crystal  space group  functional  result
C6H6N4S2  P2_1/c, #14  r2SCAN+rVV10  average self-force constant of C 737 N/m; average self-force constant of H 254 N/m; average self-force constant of N 709 N/m; average self-force constant of S 312 N/m
Zn4P6N12S  I-43m, #217  DFT (r2SCAN)  average self-force constant of Zn 149 N/m; average self-force constant of P 786 N/m; average self-force constant of N 461 N/m; average self-force constant of S 144 N/m
lanthanum chromate(V)  P2_1/c, #14  r2SCAN+U  average self-force constant of La 151 N/m; average self-force constant of Cr 710 N/m; average self-force constant of O 222 N/m
Cs2K2RuO4  C2/m, #12  DFT (r2SCAN)  average self-force constant of Cs 47 N/m; average self-force constant of K 46 N/m; average self-force constant of Ru 392 N/m; average self-force constant of O 150 N/m